| Compound | Space group | Theory | Result |
|---|---|---|---|
| KPdNpTe3 | P21/m | r²SCAN+rVV10 | cohesive energy E_c 3.94 eV atom⁻¹; Fermi-level density of states 0.34 per eV per atom; unenhanced Sommerfeld coefficient γ 4.86 mJ/(mol K²); theoretical density 6.42 g/cm^3; formation enthalpy with spin-orbit coupling -0.953 eV atom⁻¹ |
| In5Sn3 | P4/mmm | DFT (r2SCAN) | cohesive energy E_c 2.64 eV atom⁻¹; Fermi-level density of states 0.46 per eV per atom; unenhanced Sommerfeld coefficient γ 8.64 mJ/(mol K²); theoretical density 7.21 g/cm^3; formation enthalpy with spin-orbit coupling 0.088 eV atom⁻¹ |
| SnP2 | Pa-3, no. 205 | DFT (r2SCAN) | cohesive energy E_c 3.38 eV atom⁻¹; Fermi-level density of states 0.19 per eV per atom; unenhanced Sommerfeld coefficient γ 1.35 mJ/(mol K²); theoretical density 4.75 g/cm^3; formation enthalpy with spin-orbit coupling -0.034 eV atom⁻¹ |
| TaMn2Fe5 | I4/mmm, no. 139 | DFT (r2SCAN) | cohesive energy E_c 4.65 eV atom⁻¹; Fermi-level density of states 0.63 per eV per atom; unenhanced Sommerfeld coefficient γ 11.84 mJ/(mol K²); theoretical density 9.13 g/cm^3; formation enthalpy with spin-orbit coupling 0.064 eV atom⁻¹ |
| AgICl | C2/m, no. 12 | r²SCAN+rVV10 | cohesive energy E_c 2.37 eV atom⁻¹; Fermi-level density of states 0.16 per eV per atom; unenhanced Sommerfeld coefficient γ 1.11 mJ/(mol K²); theoretical density 5.27 g/cm^3; formation enthalpy with spin-orbit coupling -0.396 eV atom⁻¹ |
| MgIn3Sn | P21/c, no. 14 | DFT (r2SCAN) | cohesive energy E_c 2.45 eV atom⁻¹; Fermi-level density of states 0.40 per eV per atom; unenhanced Sommerfeld coefficient γ 4.75 mJ/(mol K²); theoretical density 6.31 g/cm^3; formation enthalpy with spin-orbit coupling -0.012 eV atom⁻¹ |
| Nb5Ru6Cu | Immm | DFT (r2SCAN) | cohesive energy E_c 6.41 eV atom⁻¹; Fermi-level density of states 0.63 per eV per atom; unenhanced Sommerfeld coefficient γ 17.9 mJ/(mol K²); theoretical density 10.3 g/cm^3 |
| Na2U2SnSe6 | C2/m, no. 12 | r²SCAN+rVV10 | cohesive energy E_c 4.40 eV atom⁻¹; Fermi-level density of states 0.21 per eV per atom; unenhanced Sommerfeld coefficient γ 5.5 mJ/(mol K²); theoretical density 5.99 g/cm^3; formation enthalpy with spin-orbit coupling -1.311 eV atom⁻¹ |
| YNb2Mn9 | C2/m, no. 12 | DFT (r2SCAN) | cohesive energy E_c 3.85 eV atom⁻¹; Fermi-level density of states 0.49 per eV per atom; unenhanced Sommerfeld coefficient γ 13.9 mJ/(mol K²); theoretical density 6.76 g/cm^3 |
| Ca2UPuN4 | P2/m, no. 10 | DFT (r2SCAN) | cohesive energy E_c 5.55 eV atom⁻¹; Fermi-level density of states 0.19 per eV per atom; unenhanced Sommerfeld coefficient γ 3.60 mJ/(mol K²); theoretical density 8.43 g/cm^3; formation enthalpy with spin-orbit coupling -1.568 eV atom⁻¹ |
| LaSbTe | I4/mmm | r²SCAN+rVV10 | cohesive energy E_c 4.66 eV atom⁻¹; Fermi-level density of states 0.20 per eV per atom; unenhanced Sommerfeld coefficient γ 1.41 mJ/(mol K²); theoretical density 6.91 g/cm^3; formation enthalpy with spin-orbit coupling -1.485 eV atom⁻¹ |
| Nb2Cr4Si5 | Ibam, no. 72 | DFT (r2SCAN) | cohesive energy E_c 4.97 eV atom⁻¹; Fermi-level density of states 0.53 per eV per atom; unenhanced Sommerfeld coefficient γ 13.6 mJ/(mol K²); theoretical density 6.15 g/cm^3 |
| Ti2V4Al3N3 | C2/c, no. 15 | DFT (r2SCAN) | cohesive energy E_c 5.47 eV atom⁻¹; Fermi-level density of states 0.42 per eV per atom; unenhanced Sommerfeld coefficient γ 11.9 mJ/(mol K²); theoretical density 4.85 g/cm^3 |
| Bi5Sb7 | Cm | r²SCAN+rVV10 | cohesive energy E_c 2.70 eV atom⁻¹; Fermi-level density of states 0.016 per eV per atom; unenhanced Sommerfeld coefficient γ 0.5 mJ/(mol K²); theoretical density 8.00 g/cm^3; formation enthalpy with spin-orbit coupling 0.020 eV atom⁻¹ |
| Hf4Zn2In5 | P2/m, no. 10 | DFT (r2SCAN) | cohesive energy E_c 3.93 eV atom⁻¹; Fermi-level density of states 0.26 per eV per atom; unenhanced Sommerfeld coefficient γ 6.8 mJ/(mol K²); theoretical density 10.52 g/cm^3; formation enthalpy with spin-orbit coupling -0.262 eV atom⁻¹ |
| Nb3Mn8Fe | P3m1, no. 156 | DFT (r2SCAN) | cohesive energy E_c 4.12 eV atom⁻¹; Fermi-level density of states 0.65 per eV per atom; unenhanced Sommerfeld coefficient γ 18.4 mJ/(mol K²); theoretical density 7.63 g/cm^3 |